formula, symmetry, system, theory, remark, result
SnYF7, P21/c, hydrogen interstitial defect, r²SCAN with HSE06 band edges, -, (−/+) CTL above the VBM 5.68 eV; (−/+) CTL below the CBM 1.99 eV
Hg2ZnTe3, Cc, "Hg vacancy, site 4a at 0 0.08 0", r²SCAN+rVV10 with HSE06 band edges, further charges may be stable, (2−/0) CTL above the VBM 0.10 eV; (2−/0) CTL below the CBM 0.56 eV
Ba2LaSbO6, R-3, F on O's site, HSE06, -, (−/+) CTL above the VBM 4.06 eV; (−/+) CTL below the CBM 1.79 eV
ordered Hg0.25Cd0.75Se, Pmn21, hydrogen interstitial defect, r²SCAN+rVV10 with HSE06 band edges, -, (0/+) CTL above the VBM 1.13 eV; (0/+) CTL below the CBM 0.01 eV
Cd4TeSeS2, I-42m, F on Se's site, HSE06, further charges may be stable, (−/+) CTL above the VBM 1.50 eV; (−/+) CTL below the CBM 0.09 eV
ordered Hg0.5Cd0.5S, Pna21, indium on the cadmium site, HSE06, -, (0/+) CTL above the VBM 1.32 eV; (0/+) CTL below the CBM 0.00 eV
GaAs (gallium arsenide), -, indium on the gallium site neighboring a hydrogen interstitial defect, r2SCAN, -, (−/+) CTL above the VBM 0.66 eV
BaSbO2Cl, Cmcm, Ba on Sb's site, HSE06, further charges may be stable, (−/0) CTL above the VBM 0.90 eV; (−/0) CTL below the CBM 3.08 eV
In2Sr2O5, C2/m, antisite indium on the strontium sublattice, DD-RSH-CAM, further charges may be stable, (−/+) CTL above the VBM 3.93 eV; (−/+) CTL below the CBM 0.24 eV
Hf3O3N2, Cm, "O vacancy, site 2a at 0.91 0 0.82", DD-RSH-CAM, -, (+/2+) CTL above the VBM 2.67 eV; (+/2+) CTL below the CBM 2.69 eV; (0/+) CTL above the VBM 3.25 eV; (0/+) CTL below the CBM 2.11 eV; (−/0) CTL above the VBM 4.60 eV; (−/0) CTL below the CBM 0.76 eV
Ta3SBr7, Cm, "fluorine on the bromine site, Wyckoff 4b, (x, y, z) = (0.18, 0.25, 0.27)", r²SCAN+rVV10 with HSE06 band edges, -, (0/+) CTL above the VBM 0.19 eV; (0/+) CTL below the CBM 1.40 eV
NbLaBa2O6, C2/m, "oxygen monovacancy, 4i site at (0.27, 0, 0.2)", DD-RSH-CAM, further charges may be stable, (+/2+) CTL above the VBM 4.46 eV; (+/2+) CTL below the CBM 1.28 eV; (0/+) CTL above the VBM 5.12 eV